Computed values

1. Ca6N2SeSi in R32: a calculation of effective masses (r2SCAN on HSE06's structure, without spin-orbit coupling) direction-averaged hole mass 0.42 mₑ, m*_DOS,e 0.62 mₑ, m*_e along the lightest axis 0.37 mₑ, largest principal value of the conduction-band effective mass tensor 0.38 mₑ, vertical energy gap from the conduction band edge to the next band up 0.00 eV, valence-band DOS effective mass 0.52 mₑ
2. Tl2TaNbSe4 in P-6m2: r²SCAN mass density 8.92 g/cc, energy of cohesion 4.40 eV atom⁻¹, DOS at the Fermi level 0.40 per eV per atom